Calculated properties

1. AgGeF5 (C2/c, No. 15): r²SCAN mean phonon frequency (Ag) 79 cm-1, mean phonon frequency (Ge) 302 cm-1, mean phonon frequency (F) 326 cm-1
2. potassium tetrabromoaluminate (Pnna, No. 52): r²SCAN+rVV10 mean phonon frequency (K) 101 cm-1, mean phonon frequency (Al) 343 cm-1, mean phonon frequency (Br) 97 cm-1
3. double perovskite Ca2NaIO6: r²SCAN mean phonon frequency (Na) 230 cm-1, mean phonon frequency (Ca) 210 cm-1, mean phonon frequency (I) 281 cm-1, mean phonon frequency (O) 440 cm-1
4. bowieite (dirhodium trisulfide): r²SCAN mean phonon frequency (Rh) 194 cm-1, mean phonon frequency (S) 329 cm-1
5. CaCu5-type Cu5La (P6/mmm, No. 191): r²SCAN mean phonon frequency (La) 97 cm-1, mean phonon frequency (Cu) 146 cm-1
6. SrSiF (R-3m, No. 166): r²SCAN mean phonon frequency (Sr) 134 cm-1, mean phonon frequency (Si) 270 cm-1, mean phonon frequency (F) 244 cm-1
7. thortveitite-type thulium pyrosilicate: r²SCAN mean phonon frequency (Tm) 142 cm-1, mean phonon frequency (Si) 593 cm-1, mean phonon frequency (O) 497 cm-1
8. AgLa2S4 (P21/c, No. 14): r²SCAN mean phonon frequency (Ag) 83 cm-1, mean phonon frequency (La) 105 cm-1, mean phonon frequency (S) 221 cm-1